First-principles data

| compound | symmetry | functional | unit-cell volume (40 atoms) [Å³] | volume per atom [Å³] |
|---|---|---|---|---|
| cubic F₆KMg₂Rb | Fm3̄m, cubic | PBE+D4 | 553.4 | 13.84 |